With r2SCAN, we obtain for Cu3AgCd2Si2Se4Te4 [C2] a unit cell volume (32 atoms) of 830.4 Å³.
Calculations on MgZn3O4 [Cm] with r2SCAN yield a unit cell volume of 188.9 Å³ and a number of atoms in the cell of 16.
Calculations on MnSe [Cmc21] with MACE-MPA-0+D3(BJ) (machine-learned potential) (remark: doubtful) yield a cell volume of 202.8 Å³ and a number of atoms in the cell of 8.
With PBEsol, we obtain for Ti3GaN [R-3m] a cell volume (hexagonal axes) of 201.7 Å³, a number of formula units Z of 3 and a volume per atom of 13.44 Å³.